DFT results

[HSE06+BSE] Be2CdS5Zn2 (R3m): binding energy of the lowest Q = 0 exciton = 0.262 eV, spectral position of the lowest-energy bright exciton = 2.961 eV, refractive index at 589 nm including excitonic effects = 2.453
[TASK] PdTeBr (C2/m): electron effective mass = 0.35 m0
[r²SCAN] La2MnRh3Sn4 (P-4m2): magnitude of m_s(Mn) with SOC = 3.99 μ_B
[AFQMC, under hydrostatic pressure] chalcopyrite CuGaSe2, r2SCAN-optimized structure (remark: in a supercell of 8 atoms, carried to the infinite crystal by the RPA): incompressibility = 78 GPa; vs experiment: bulk modulus 71 GPa (chalcopyrite)